DFT results

Formula; Symmetry; Case; Functional; Remark; Result
In4Ga3AlP8; Cm; neutral P vacancy (next to 1 Al and 3 In), 32-atom cell; DFT (LDA); doubtful: the moment doesn't fit the electron count, so bands are partly filled on this k-mesh; "net spin moment of the cell 0.540 μB; largest spin moment on one atom 0.114 μB"
Cl4La4Se3Te; Fmm2, #42; -; rVV10; -; volume 32.6 Å³/atom